DFT results

Fe5Al4Si in P4/mmm, -3% biaxial strain in the (110) plane
functional: PET-OMat-S (machine-learned potential)
lowest optical phonon at the zone centre (negative if imaginary): 100.2 cm⁻¹